First-principles data

* CrPtPdNi [No. 10], +1.6% biaxial strain in the (010) plane: DFT-PBEsol average DOS within approximately ±0.4 eV of the Fermi level 1.280 states/eV per atom, largest local magnetic moment (spin contribution) 2.862 μ_B, elastic strain energy 8.056 meV/atom, mean in-plane stress σ_∥ (positive = tensile) 5.976 GPa
* Mg8Pt2Ga [C2/m]: DFT-r2SCAN ρλ product along the least favorable axis 22.8 ×10⁻¹⁶ Ω m²